DFT results

With r2SCAN, we obtain for ScCoRhSn (space group F4̄3m, no. 216) an absorption cross section per unit volume of a small sphere in water from 400 to 700 nm of 14 μm²/μm³ and an absorption cross section per unit volume of a small sphere in water from 700 to 1350 nm of 5.2 μm²/μm³.

Calculations on CuZn₂SnSe₄ (space group I4̄2m, no. 121) with r²SCAN+rVV10 yield an absorption cross section per unit volume of a small sphere in water from 400 to 700 nm of 7.5 μm²/μm³ and an absorption cross section per unit volume of a small sphere in water from 700 to 1350 nm of 4.2 μm²/μm³.

Calculations on Sr₂NiAgAs₂ (space group P6̄m2, no. 187) with r2SCAN yield an absorption cross section per unit volume of a small sphere in water from 400 to 700 nm of 13 μm²/μm³ and an absorption cross section per unit volume of a small sphere in water from 700 to 1350 nm of 11 μm²/μm³.

With r2SCAN, we obtain for Cu₂Ag₂Au₇ (space group Imm2, no. 44) an absorption cross section per unit volume of a small sphere in water from 400 to 700 nm of 29 μm²/μm³ and an absorption cross section per unit volume of a small sphere in water from 700 to 1350 nm of 2.0 μm²/μm³.

Calculations on Ta₂CAs (space group R3m, no. 160) with r2SCAN yield an absorption cross section per unit volume of a small sphere in water from 400 to 700 nm of 12 μm²/μm³ and an absorption cross section per unit volume of a small sphere in water from 700 to 1350 nm of 7.1 μm²/μm³.

Calculations on TbCo₂Si₂ (space group I4/mmm, no. 139) with r2SCAN yield an absorption cross section per unit volume of a small sphere in water from 400 to 700 nm of 18 μm²/μm³ and an absorption cross section per unit volume of a small sphere in water from 700 to 1350 nm of 7.2 μm²/μm³.

Calculations on CuAgIn (space group Pnma, no. 62) with r2SCAN yield an absorption cross section per unit volume of a small sphere in water from 400 to 700 nm of 13 μm²/μm³ and an absorption cross section per unit volume of a small sphere in water from 700 to 1350 nm of 3.3 μm²/μm³.

With r2SCAN, we obtain for LaMg₈Ag₄ (space group I4/mmm, no. 139) an absorption cross section per unit volume of a small sphere in water from 400 to 700 nm of 21 μm²/μm³ and an absorption cross section per unit volume of a small sphere in water from 700 to 1350 nm of 3.9 μm²/μm³.

With r2SCAN, we obtain for CaRh₆Sn₃Si (space group P6̄m2, no. 187) an absorption cross section per unit volume of a small sphere in water from 400 to 700 nm of 16 μm²/μm³ and an absorption cross section per unit volume of a small sphere in water from 700 to 1350 nm of 5.0 μm²/μm³.

With r2SCAN, we obtain for Ru₂B₃ (space group P6₃/mmc, no. 194) an absorption cross section per unit volume of a small sphere in water from 400 to 700 nm of 9.1 μm²/μm³ and an absorption cross section per unit volume of a small sphere in water from 700 to 1350 nm of 7.2 μm²/μm³.

Calculations on LaInSnGe (space group Pmmm, no. 47) with r2SCAN yield an absorption cross section per unit volume of a small sphere in water from 400 to 700 nm of 15 μm²/μm³ and an absorption cross section per unit volume of a small sphere in water from 700 to 1350 nm of 3.1 μm²/μm³.

With r2SCAN, we obtain for Ca₅AuGa₄ (space group P4/mmm, no. 123) an absorption cross section per unit volume of a small sphere in water from 400 to 700 nm of 30 μm²/μm³ and an absorption cross section per unit volume of a small sphere in water from 700 to 1350 nm of 4.8 μm²/μm³.

With r2SCAN, we obtain for LaPtZnGe2 (space group I-4m2) an absorption cross section per unit volume of a small sphere in water from 400 to 700 nm of 14 μm²/μm³ and an absorption cross section per unit volume of a small sphere in water from 700 to 1350 nm of 5.1 μm²/μm³.

With r2SCAN, we obtain for Ni₂SbAs (space group Pbcm, no. 57) an absorption cross section per unit volume of a small sphere in water from 400 to 700 nm of 21 μm²/μm³ and an absorption cross section per unit volume of a small sphere in water from 700 to 1350 nm of 4.3 μm²/μm³.

Calculations on YSc2Ir9 (space group R-3m) with r2SCAN yield an absorption cross section per unit volume of a small sphere in water from 400 to 700 nm of 11 μm²/μm³ and an absorption cross section per unit volume of a small sphere in water from 700 to 1350 nm of 2.9 μm²/μm³.

With r2SCAN, we obtain for Ta₄CN₃ (space group Pm3̄m, no. 221) an absorption cross section per unit volume of a small sphere in water from 400 to 700 nm of 16 μm²/μm³ and an absorption cross section per unit volume of a small sphere in water from 700 to 1350 nm of 0.75 μm²/μm³.

With r2SCAN, we obtain for V₅W₆Mo (space group Immm, no. 71) an absorption cross section per unit volume of a small sphere in water from 400 to 700 nm of 11 μm²/μm³ and an absorption cross section per unit volume of a small sphere in water from 700 to 1350 nm of 4.4 μm²/μm³.

Calculations on Pr₃Sn (space group Pm3̄m, no. 221) with r2SCAN yield an absorption cross section per unit volume of a small sphere in water from 400 to 700 nm of 21 μm²/μm³ and an absorption cross section per unit volume of a small sphere in water from 700 to 1350 nm of 3.8 μm²/μm³.

With r2SCAN, we obtain for Nb₂Cr₃Mn (space group R3̄m, no. 166) an absorption cross section per unit volume of a small sphere in water from 400 to 700 nm of 8.8 μm²/μm³ and an absorption cross section per unit volume of a small sphere in water from 700 to 1350 nm of 3.1 μm²/μm³.

Calculations on Sc₆Au₅ (space group Immm, no. 71) with r2SCAN yield an absorption cross section per unit volume of a small sphere in water from 400 to 700 nm of 27 μm²/μm³ and an absorption cross section per unit volume of a small sphere in water from 700 to 1350 nm of 7.4 μm²/μm³.

Calculations on LaRhZn (space group P6̄2m, no. 189) with r2SCAN yield an absorption cross section per unit volume of a small sphere in water from 400 to 700 nm of 15 μm²/μm³ and an absorption cross section per unit volume of a small sphere in water from 700 to 1350 nm of 4.9 μm²/μm³.

With r2SCAN, we obtain for CaMg₈Zn₄ (space group I4/mmm, no. 139) an absorption cross section per unit volume of a small sphere in water from 400 to 700 nm of 9.2 μm²/μm³ and an absorption cross section per unit volume of a small sphere in water from 700 to 1350 nm of 2.4 μm²/μm³.

Calculations on Bi₃As (space group R3m, no. 160) with r²SCAN+rVV10 yield an absorption cross section per unit volume of a small sphere in water from 400 to 700 nm of 7.2 μm²/μm³ and an absorption cross section per unit volume of a small sphere in water from 700 to 1350 nm of 2.2 μm²/μm³.

Calculations on La₄Bi₃As (space group Cmmm, no. 65) with r²SCAN+rVV10 yield an absorption cross section per unit volume of a small sphere in water from 400 to 700 nm of 10 μm²/μm³ and an absorption cross section per unit volume of a small sphere in water from 700 to 1350 nm of 4.9 μm²/μm³.

With r2SCAN, we obtain for Pd₄Pt (space group R3̄m, no. 166) an absorption cross section per unit volume of a small sphere in water from 400 to 700 nm of 13 μm²/μm³ and an absorption cross section per unit volume of a small sphere in water from 700 to 1350 nm of 2.5 μm²/μm³.

Calculations on Mg4Pt2AgAu (space group R-3m) with r2SCAN yield an absorption cross section per unit volume of a small sphere in water from 400 to 700 nm of 19 μm²/μm³ and an absorption cross section per unit volume of a small sphere in water from 700 to 1350 nm of 2.4 μm²/μm³.

Calculations on ZrNi2Si2 (space group P4/nmm) with r2SCAN yield an absorption cross section per unit volume of a small sphere in water from 400 to 700 nm of 12 μm²/μm³ and an absorption cross section per unit volume of a small sphere in water from 700 to 1350 nm of 6.5 μm²/μm³.

Calculations on Zr₂TiZn₅ (space group I4/mmm, no. 139) with r2SCAN yield an absorption cross section per unit volume of a small sphere in water from 400 to 700 nm of 14 μm²/μm³ and an absorption cross section per unit volume of a small sphere in water from 700 to 1350 nm of 4.9 μm²/μm³.

With r2SCAN, we obtain for Sr₂Cu₄InGa₃ (space group P4̄m2, no. 115) an absorption cross section per unit volume of a small sphere in water from 400 to 700 nm of 29 μm²/μm³ and an absorption cross section per unit volume of a small sphere in water from 700 to 1350 nm of 4.3 μm²/μm³.

Calculations on Rb4PbPa3O12 (space group Im-3m) with r2SCAN yield an absorption cross section per unit volume of a small sphere in water from 400 to 700 nm of 2.6 μm²/μm³ and an absorption cross section per unit volume of a small sphere in water from 700 to 1350 nm of 4.5 μm²/μm³.

With r2SCAN, we obtain for Y2Cu4InGa3 (space group P-4m2) an absorption cross section per unit volume of a small sphere in water from 400 to 700 nm of 24 μm²/μm³ and an absorption cross section per unit volume of a small sphere in water from 700 to 1350 nm of 4.6 μm²/μm³.

With r2SCAN, we obtain for Tm2RuB6 (space group Pbam) an absorption cross section per unit volume of a small sphere in water from 400 to 700 nm of 10 μm²/μm³ and an absorption cross section per unit volume of a small sphere in water from 700 to 1350 nm of 2.9 μm²/μm³.